DFT results

According to DFT (r2SCAN), B-type europium sesquioxide has a total magnetic moment of 12.0 μB per formula unit.
According to hybrid DFT (HSE06), monoclinic Cl4 Se3 Zn5 (space group #12) has a total magnetic moment of 0.00 μB/formula unit.
According to rev-vdW-DF2, Hg3Ti5Br10 (space group P21/m) has a net magnetic moment per f.u. of 0.00 μ_B.
At the DFT (PBEsol) level, cubic BaFeO3 (space group Pm-3m) shows a total spin moment per formula unit of 3.51 μB.
According to DFT (r2SCAN), trigonal magnesium iron rhenium oxide Mg2Fe2Re2O9 (space group #165) has a total spin moment per formula unit of 0.00 μB.
According to PBE+D3(BJ), monoclinic Re2 S4 Se1 Te3 W2 (space group #6) has a total spin moment per formula unit of 0.26 μB.
At the WC level, Sr2FeAgO6 (space group R-3) (remark: another spin order may be lower) shows a total magnetic moment of 3.61 μB per formula unit.
At the PBEsol+SOC level, tetragonal lanthanum cobalt silicide LaCoSi (space group #129) shows a magnetic moment of 0.31 μB/formula unit.
According to DFT (PBE), tetragonal lutetium vanadium phosphide LuV4P2 (space group #136) has a total spin moment of 0.00 μB per formula unit.
According to DFT (r2SCAN), orthorhombic potassium copper scandium sulfide KCuSc2S4 (space group #63) has a magnetic moment per formula unit of 0.00 μB.
According to DFT (r2SCAN), rhombohedral iron cobalt silicide Fe4CoSi5 (space group #166) (remark: the magnetic order is undecided) has a net moment of 1.41 μB/formula unit.
At the SOGGA level, cubic Fe9 S1 Se7 (space group #216) (remark: doubtful; another spin order may be lower) shows a total magnetic moment per formula unit of 12.93 μB.
According to r2SCAN+rVV10, monoclinic thorium protactinium carbide Th3PaC4 (space group #12) has a total magnetic moment of 0.00 μB per formula unit.
At the DFT (r2SCAN) level, orthorhombic lithium calcium nitride LiCaN (space group #33) shows a magnetic moment of 0.00 μB per formula unit.
At the DFT (r2SCAN) level, Zr2NiAs (space group P21/m) shows a magnetic moment of 0.00 μB per formula unit.
According to PBE+D3(BJ), trigonal zirconium vanadium oxide ZrVO4 (space group #164) (remark: another spin order may be lower) has a total magnetic moment per formula unit of 1.00 μB.
At the r2SCAN+rVV10 level, Mg(NH3)2Cl2 (space group Imma) shows a total spin moment of 0.00 μB per formula unit.
According to DFT (r2SCAN), HfAlGe (space group Cmcm) has a net magnetic moment per f.u. of 0.00 μ_B.
According to r2SCAN+rVV10, triclinic Ag12 In11 Ir1 Se36 Zn12 (space group #1) has a total magnetic moment per formula unit of 0.00 μB.
At the DFT (r2SCAN) level, Hf3BN (space group P21/m) shows a total magnetic moment of 0.00 μB per formula unit.
At the DFT (r2SCAN) level, orthorhombic Ca6Ni2In intermetallic (space group #71) shows a total spin moment of 1.06 μB per formula unit.
According to r2SCAN+rVV10, CrBr2 (space group C2/m) has a magnetic moment of 0.00 μB per formula unit.
At the HSE06+D3 level, K2ZrO3 (space group P63/mcm) shows a magnetic moment of 0.00 μB per formula unit.
According to r2SCAN+rVV10, trigonal titanium telluride Ti2Te3 (space group #163) has a net magnetic moment of 0.87 μB/formula unit.